First-principles data

Compound  Space group  Case  Functional  Remark  Result  experimental value
HfSe2 on GaS  -  -  r2SCAN+rVV10 with HSE06 band edges  this method failed a lab check: barrier for holes  hole barrier from the lower sheet into the upper -0.945 eV  -
Cs₃LuF₆  Fm-3m  -  DFT-PBEsol  -  lowest optical phonon at the zone centre (negative if imaginary) -85.27 cm⁻¹; mean electronic relative permittivity 2.259; long-wavelength refractive index (mean over directions) 1.503; birefringence (extraordinary less ordinary index) 0.000  -
GaPSe3S  P1  -  r2SCAN+rVV10  -  electron mass (at 13° from the normal to the ab plane) 0.55 m_e; electron mass (at 19° from a) 0.80 m_e; electron mass (at 15° from b) 0.95 m_e  -
Fm-3m MgO(100) on R-3m Bi2Te2S(0001)  -  -  r2SCAN+rVV10 with HSE06 band edges  -  valence offset (film less substrate) -1.01 eV; conduction offset (film less substrate) 5.45 eV  -
Mg₆HfO₈  Fm-3m  -  DFT-r2SCAN  -  energy above hull 120 meV/atom; cohesive energy 5.64 eV/atom; density 4.78 g/cm³; formation energy with spin-orbit coupling -3.019 eV/atom  -
BiGeTe3  P-31m  -  r2SCAN+rVV10 shifted to the HSE06 gap  -  computed onset above band gap 0.37 eV; onset of direct absorption at 10 per μm 1.63 eV; direct absorption at 589 nm 25 per μm; efficiency of an ideal solar cell 0.5 μm thick by direct absorption 19.8 %  -
Cu2CdSiTeSe3  Cm  -  DFT-r2SCAN  -  highest phonon frequency 405 cm-1; highest longitudinal phonon frequency at gamma 405 cm-1; mean phonon frequency 156 cm-1; Debye temperature of the mean phonon frequency 299 K; widest phonon gap 154 cm-1; zero point energy 29.0 meV/atom  -
GaBr₂I  C2/m  at 4 GPa  rev-vdW-DF2  -  electron effective mass 0.37 electron masses  -
silver hydrogen difluoride  P6₃/mmc  -  DFT-PBEsol  -  formation energy -1.26 eV per atom  -
La₃PtGa₃  Imm2  -  DFT-r2SCAN  -  volume 26.1 Å³ per atom  -
Sc₆CO₂N₂  C2/m  -  DFT-r2SCAN  -  elastic constant (C11) 328 GPa; elastic constant (C12) 86.4 GPa; elastic constant (C13) 72.2 GPa; elastic constant (C22) 337 GPa; elastic constant (C23) 78.4 GPa; elastic constant (C33) 313 GPa  -
silicon monotelluride  Cmc2₁  -  r2SCAN+SOC  The undoped crystal's own electrons and holes change the coefficient by 10 μV/K or more up to 10¹⁸ per cm³ at 600 K and up to 10¹⁹ at 900 K, and the second set's often at heavier doping and lower temperature too. Those values, of which some even have their sign reversed, hang on the gap, and on giving electrons and holes the same relaxation time. r2SCAN usually makes a gap too narrow. HSE06 gives these bands a gap of 0.91 eV  undoped Seebeck coefficient (c, 300 K) -236 μV/K; undoped Seebeck coefficient (c, 600 K) -160 μV/K; undoped Seebeck coefficient (c, 900 K) -120 μV/K  -
Al₃O₃N  Pnma  calculated at 600 K  DFT-r2SCAN  -  lattice thermal conductivity 17 W/(m K); isotopically pure lattice thermal conductivity 17 W/(m K); lattice thermal conductivity in 100 nm grains 12 W/(m K); lattice thermal diffusivity 4.3 mm²/s; isochoric heat capacity 4.01 MJ/(m³ K); heat capacity weighted anharmonic linewidth percent of frequency 1.6  -
hexagonal lutetium sesquioxide  -  -  DFT-r2SCAN  -  bulk modulus 166 GPa  Lu2O3 (Ia-3): bulk modulus 139 GPa (293 K)
K4NaNi3F12  Im-3m  -  r2SCAN+U  -  mean Bader charge (K) 0.90 e; mean Bader charge (Na) 0.90 e; mean Bader charge (Ni) 1.57 e; mean Bader charge (F) -0.77 e  -
Be₂CoCl₆  C2/c  -  DFT-HSE06  -  sizes of the largest moments within atomic spheres (Co) 2.62 μB  -
LaPd₂Al  Pnma  -  DFT-r2SCAN  -  interband ε2 (3 eV) 12; interband ε2 (5 eV) 6.0  -
ordered AgTe₀.₅S₀.₅  Cmc2₁  -  r2SCAN+rVV10  -  magnetic moment 0.00 μB per atom  -
hcp elemental gadolinium  P6₃/mmc  -  DFT-r2SCAN  -  permittivity at 633 nm (ε1) -3.8; permittivity at 633 nm (ε2) 18  -
AgBi₂InS₅  Cmc2₁  antisite Bi on the Ag sublattice (Bi_Ag)  r2SCAN with HSE06 band edges  -  emission width at 300 K (hole capture at charge -4) 0.28 eV  -
SiO₂(100) [P4₁2₁2] grown on tetragonal CuInS₂(101)  -  -  r2SCAN+rVV10  -  shortest distance across 2.09 Å  -
Cr2TiS4  C2/m  -  DFT-r2SCAN  -  hydrostatic bulk modulus 77.9 GPa  -
Fr₂PtCl₆  Fm-3m  -  r2SCAN+rVV10  -  field gradient Vzz (Fr) 0.00 ×10²¹ V/m²; field gradient Vzz (Pt) 0.00 ×10²¹ V/m²; field gradient Vzz (Cl) 27.4 ×10²¹ V/m²; field gradient's asymmetry (Cl) 0.00; quadrupole coupling size (Cl) 54.1 MHz; highest NQR line (Cl) 27.0 MHz  -
Sc₂CoNi  P4/mmm  -  r2SCAN+SOC  -  spin magnetisation 0.15 T  -
Nb₄Fe₄Si₇  I4/mmm  -  DFT-r2SCAN  -  log moment slope with log volume 3.16; hydrostatic bulk modulus 190 GPa  -
CuRh5S8  F-43m  -  DFT-r2SCAN  -  field gradient Vzz (Cu) 0.03 ×10²¹ V/m²  -
RbRhS₂  R-3m  -  BLYP  doubtful: it includes the strain energy of another functional's geometry  formation energy -0.81 eV per atom  -
C₄H₄N₂OS  P2₁/c  -  r2SCAN+rVV10  -  mean Bader basin volume (C) 8.2 Å³; mean Bader basin volume (H) 4.3 Å³; mean Bader basin volume (O) 17.4 Å³; mean Bader basin volume (N) 13.3 Å³; mean Bader basin volume (S) 32.0 Å³  -
Mg₆Ir₅Zn  Cmmm  -  DFT-r2SCAN  -  permittivity at 633 nm (ε1) -11; permittivity at 633 nm (ε2) 18  -
AgCd₂InS₄  Pmn2₁  -  DFT-r2SCAN  -  bulk modulus 59 GPa  -
MnFe₇  I4/mmm  -  DFT-r2SCAN  -  elastic constant (C11) 275 GPa; elastic constant (C12) 57.4 GPa; elastic constant (C13) 137 GPa; elastic constant (C33) 212 GPa; elastic constant (C44) 111 GPa; elastic constant (C66) 39.6 GPa  -
Li2TcGaH6  Cm  -  DFT-r2SCAN  -  electron mass (at 6° from [101]) 0.81 m_e; electron mass (at 2° from [10−1]) 3.8 m_e; electron mass (along b) 4.8 m_e  -